1. cubic LiIrAl₂ (Fm3̄m, cubic): r2SCAN energy above hull 0.0 meV/atom, cohesive energy 4.75 eV/atom, states at Fermi level 0.37 per eV per atom, unenhanced Sommerfeld coefficient 3.52 mJ/(mol K²), density 7.78 g/cm³, formation energy with spin-orbit coupling -0.775 eV/atom
2. Ca4PdPt3 (P4/mmm): r2SCAN energy above hull 34 meV/atom, cohesive energy 4.56 eV/atom, states at Fermi level 0.20 per eV per atom, unenhanced Sommerfeld coefficient 3.84 mJ/(mol K²), density 8.45 g/cm³, formation energy with spin-orbit coupling -0.819 eV/atom
3. orthorhombic CeMgRuRh (Pmmm, orthorhombic): r2SCAN energy above hull 35 meV/atom, cohesive energy 4.84 eV/atom, states at Fermi level 0.47 per eV per atom, unenhanced Sommerfeld coefficient 4.44 mJ/(mol K²), density 8.80 g/cm³
4. tetragonal CrFeRh₂ (I4/mmm, tetragonal): r2SCAN energy above hull 15 meV/atom, cohesive energy 4.94 eV/atom, states at Fermi level 0.65 per eV per atom, unenhanced Sommerfeld coefficient 6.12 mJ/(mol K²), density 9.83 g/cm³